1. C1 N1 Sc1 Ti1 in #123: r²SCAN M_tot per f.u. 0.00 Bohr magnetons
2. Cl6 K1 Mg1 Np1 in #163: r2SCAN+U M_tot per f.u. 4.00 Bohr magnetons
3. Zr3Ge2 in P4/mbm: GGA-PBE M_tot per f.u. 0.00 Bohr magnetons
4. B2 TiCo in #221: r²SCAN M_tot per f.u. 0.86 Bohr magnetons
5. Sr3Ni2O5 in Immm: SCAN+rVV10 M_tot per f.u. 0.00 Bohr magnetons
6. B1 S3 Tl3 in #11: r²SCAN M_tot per f.u. 0.00 Bohr magnetons
7. Pt1 V7 in #139: GGA-PBE M_tot per f.u. 0.00 Bohr magnetons
8. LaVO4 in Cmce: r²SCAN M_tot per f.u. 0.00 Bohr magnetons
9. Fe3 In4 Ru1 Sc4 in #44: HSE (remark: another spin order may be lower) M_tot per f.u. 5.58 Bohr magnetons
10. Fe1 Ga1 Mn2 in #123: r²SCAN (remark: doubtful: it relaxed to a cell whose proportions differ from the given one's by over 8%; other calculations of this phase find no net moment) M_tot per f.u. 9.26 Bohr magnetons
11. Mg5HgTl3Al in P4mm: GGA-PBE M_tot per f.u. 0.00 Bohr magnetons
12. Cr1 Cu1 S2 in #160: GGA-PBE (remark: other calculations of this phase find no net moment) M_tot per f.u. 3.0 Bohr magnetons
13. Fe4 Ni5 in #139: r²SCAN M_tot per f.u. 14.77 Bohr magnetons
14. Nb2 Sn1 Ta1 in #131: r²SCAN M_tot per f.u. 0.00 Bohr magnetons
15. SbS in P-3m1: r2SCAN+D4 M_tot per f.u. 0.00 Bohr magnetons
16. Ga1 S3 Y4 in #166: GGA-PBEsol M_tot per f.u. 0.00 Bohr magnetons
17. As2 O7 Zn2 in #12: r²SCAN M_tot per f.u. 0.00 Bohr magnetons
18. B1 La2 N3 Zn2 in #7: r²SCAN M_tot per f.u. 0.00 Bohr magnetons
19. Pb2 S1 Te1 in #166: r2SCAN+rVV10 M_tot per f.u. 0.00 Bohr magnetons
20. Nb1 O6 Sm1 Sr2 in #14: r²SCAN (remark: 4f moments left out) M_tot per f.u. 0.00 Bohr magnetons
21. Cr1 I2 in #4: HSE M_tot per f.u. 0.00 Bohr magnetons
22. Ca3 Ga3 Ge2 Mn1 in #189: r²SCAN (remark: other calculations of this phase find no net moment) M_tot per f.u. 3.65 Bohr magnetons
23. Ba2 In1 La1 Se5 in #36: r2SCAN+rVV10 M_tot per f.u. 0.00 Bohr magnetons
24. As1 K1 Mn1 in #129: r2SCAN+rVV10 M_tot per f.u. 0.00 Bohr magnetons
25. Ge3 Se2 Te1 in #156: r2SCAN+rVV10 M_tot per f.u. 0.00 Bohr magnetons
26. Am1 I8 Sn3 in #156: r2SCAN+rVV10 M_tot per f.u. 7.00 Bohr magnetons
27. Cd1 Ir2 Zr2 in #71: r²SCAN M_tot per f.u. 0.00 Bohr magnetons
28. Au1 Ge2 Np1 Pd1 in #119: GGA-PBE M_tot per f.u. 0.00 Bohr magnetons
29. Cs2KNbBr6 in C2/m: r2SCAN+rVV10 M_tot per f.u. 2.0 Bohr magnetons
30. B2 Nb3 in #127: r²SCAN M_tot per f.u. 0.00 Bohr magnetons
31. Al5 Co2 Ni2 Ru1 in #99: LDA M_tot per f.u. 0.10 Bohr magnetons
32. Ag4 Ba1 Se2 Te1 in #166: r2SCAN+rVV10 M_tot per f.u. 0.00 Bohr magnetons